First-principles data

r2SCAN run on B1 C1 Th1 (P4_122) finished: M_tot per f.u. = 0.00 Bohr magnetons
optB86b-vdW run on B2 S3 (C2/m) finished: M_tot per f.u. = 0.00 Bohr magnetons
PBEsol run on Fe1 Ru1 (P4/nmm) (remark: another spin order may be lower) finished: M_tot per f.u. = 2.19 Bohr magnetons
HISS run on Na2Li2MoO4 (C2/m) (remark: another spin order may be lower) finished: M_tot per f.u. = 2.00 Bohr magnetons
r2SCAN run on Au5 K2 P2 (R-3m) finished: M_tot per f.u. = 0.00 Bohr magnetons
r2SCAN+rVV10 run on Ag1 Bi1 La2 (P4/mmm) finished: M_tot per f.u. = 1.0 Bohr magnetons
r2SCAN run on As3 P1 Sc5 (Cmcm) finished: M_tot per f.u. = 0.00 Bohr magnetons
r2SCAN run on Hf3CoB2 (Amm2) finished: M_tot per f.u. = 0.00 Bohr magnetons